Calculated properties

MoPt3 (Pmmn), +1.6% isotropic strain within the (100) plane by DFT-r2SCAN -> DOS near EF (about ±0.2 eV) 0.699 states/eV per atom, strain energy per atom 11.91 meV/atom, mean in-plane stress (negative in compression) 7.402 GPa
Mn4Ni5 (I4/mmm), +3% isotropic strain within the (001) plane by DFT-r2SCAN (remark: not the ground state) -> DOS near EF (about ±0.2 eV) 0.620 states/eV per atom, spin polarization P close to the Fermi level -47.48 %, maximum spin magnetic moment on a single atom 3.772 μB
Y6InBiO2 (Fm-3m), +1% strain along the [110] axis, no transverse cell relaxation by TASK -> DOS near EF (about ±0.2 eV) 0.857 states/eV per atom
CaCoMnGe2 (I-4m2) by PBEsol+SOC -> DOS near EF (about ±0.2 eV) 0.512 states/eV per atom, maximum spin magnetic moment on a single atom 2.414 μB, maximum on-site orbital magnetic moment (absolute value) 0.018 μB
MgYCu4 (F-43m) by DFT-HSE06 -> DOS near EF (about ±0.2 eV) 0.339 states/eV per atom
Ba2FePbO6 (Fm-3m) by TM (remark: not the ground state) -> DOS near EF (about ±0.2 eV) 0.105 states/eV per atom, spin polarization P close to the Fermi level -14.50 %, maximum spin magnetic moment on a single atom 2.774 μB
Pt2NiAuAl6 (P3m1) by DFT-r2SCAN -> DOS near EF (about ±0.2 eV) 0.183 states/eV per atom
CaCoCuSi2 (I-4m2) by DFT-r2SCAN (remark: doubtful: a missing or small moment may come from starting with too little spin, or none) -> DOS near EF (about ±0.2 eV) 0.609 states/eV per atom, G_VRH 62.41 GPa, aggregate Young's modulus Y (VRH) 157.9 GPa, elastic stiffness constant C11 202.3 GPa, elastic stiffness constant C12 51.05 GPa, elastic stiffness constant C13 79.57 GPa
MnFe2Si (Fm-3m) by WC -> DOS near EF (about ±0.2 eV) 0.996 states/eV per atom, ⟨vF⟩ 1.339 10⁵ m/s, spin polarization P close to the Fermi level 98.05 %, maximum spin magnetic moment on a single atom 2.324 μB
CrB (Cmcm), +1.2% shear strain between [100] and [010] by DFT-PBEsol -> DOS near EF (about ±0.2 eV) 0.664 states/eV per atom, ⟨vF⟩ 3.431 10⁵ m/s, strain energy per atom 0.861 meV/atom, shearing stress 2.827 GPa
MnCo2Sn (Fm-3m), +3.38% shear strain between [110] and [001] by DFT-PBEsol -> DOS near EF (about ±0.2 eV) 0.331 states/eV per atom, ⟨vF⟩ 5.284 10⁵ m/s, spin polarization P close to the Fermi level 82.19 %, maximum spin magnetic moment on a single atom 3.132 μB, strain energy per atom 5.586 meV/atom, shearing stress 4.128 GPa [measured: unstrained MnCo2Sn (L2_1, Fm-3m): ordered moment = 3.6 μB (for Mn)]
TiAu4 (I4/m), +1.5% strain applied along the [100] axis by TPSS -> DOS near EF (about ±0.2 eV) 0.658 states/eV per atom
Cr2AlB (P63/mmc), +0.8% strain applied along the [11-20] axis by optB86b-vdW -> DOS near EF (about ±0.2 eV) 0.878 states/eV per atom
Ti2MoPt (Fm-3m) by DFT-r2SCAN -> DOS near EF (about ±0.2 eV) 0.379 states/eV per atom, ⟨vF⟩ 3.467 10⁵ m/s
CuPtPd4Au2 (I4/mmm) by DFT-r2SCAN -> DOS near EF (about ±0.2 eV) 0.909 states/eV per atom
Hf2ZrCN2 (P3m1), -1.5% strain applied along the [11-20] axis by DFT-r2SCAN -> DOS near EF (about ±0.2 eV) 0.260 states/eV per atom, strain energy per atom 3.840 meV/atom, longitudinal stress in uniaxial tension (+) or compression (−) -6.746 GPa
Hg2MgTe3 (P-3m1) by HISS -> DOS near EF (about ±0.2 eV) 0.390 states/eV per atom
HfNbS3Te (P3m1), -0.75% strain applied along the [1-100] axis by MS-B86bl (remark: doubtful) -> DOS near EF (about ±0.2 eV) 0.537 states/eV per atom
Pd4AuCu (P4/mmm), (101) surface, 10.7 Å film by DFT (LDA) -> DOS near EF (about ±0.2 eV) 1.401 states/eV per atom
Zr3Cr2N5(100) slab (C2/m), film thickness 13.1 Å by DFT-PBEsol -> DOS near EF (about ±0.2 eV) 0.344 states/eV per atom, spin polarization P close to the Fermi level -17.17 %, maximum spin magnetic moment on a single atom 2.269 μB
HfZr4N5 (I4/mmm), +1.2% isotropic strain within the (001) plane by AM05 -> DOS near EF (about ±0.2 eV) 0.339 states/eV per atom
MgLa3S (Pmmm) by HISS -> DOS near EF (about ±0.2 eV) 0.689 states/eV per atom, G_VRH 15.01 GPa, aggregate Young's modulus Y (VRH) 39.30 GPa, polycrystalline Poisson's ratio ν (Hill average) 0.309, polycrystalline longitudinal sound velocity 3.418 km/s, S-wave velocity of the polycrystalline material 1.798 km/s
NbCuRhAl (P4mm) by DFT-r2SCAN -> DOS near EF (about ±0.2 eV) 0.592 states/eV per atom, ⟨vF⟩ 4.143 10⁵ m/s, orientationally averaged unscreened plasma frequency 4.973 eV, bare in-plane plasma frequency ωp,ab 5.402 eV, ωp ∥ c 3.978 eV, directionally averaged resistivity–mean free path product 10.32 10⁻¹⁶ Ω m²
IrCuZnGa, thin (100)-oriented layer, thickness of about 10 Å, with substitution of the outermost Cu by Au by DFT (LDA) (remark: doubtful) -> DOS near EF (about ±0.2 eV) 0.406 states/eV per atom